{"compound": "SnReS4", "space_group": "Pmma", "method": "PBEsol", "remark": "doubtful: the cells may differ in a second way, such as a distortion that only some of them made, so their differences needn't come from the stated change", "D(E) averaged from about 0.4 eV below to about 0.4 eV above EF [states/eV per atom]": 0.374}